Calculated properties

formula; symmetry; method; remark; result
CuNi₈Pa₂Si; Pmmm; r²SCAN; -; total magnetic moment 0.00 μB per formula unit
Fe₆SiB₂; Immm; r²SCAN; -; magnetic moment per formula unit 13.57 μB
InSnI4; Pm; r²SCAN; -; total magnetic moment 0.00 μB per formula unit
CaZr(BO3)2; R-3; r²SCAN; -; total magnetic moment per formula unit 0.00 μB
Zr3TaS8; R-3m; r2SCAN+rVV10; -; magnetic moment 0.00 μB/formula unit
FeSN; Pmn2₁; r2SCAN+SOC; another spin order may be lower; total magnetic moment 0.84 μB/formula unit
Rb2NiFeO4; Pc; r2SCAN+U; -; magnetic moment per formula unit 2.0 μB
MnCaS₂; I4₁/amd; r²SCAN; -; magnetic moment 0.00 μB per formula unit